DFT results

| formula | space group | method | cell volume (12 atoms) [Å³] |
|---|---|---|---|
| CaPt₂ | #194 | SevenNet-l3i5 (machine-learned potential) | 231.3 |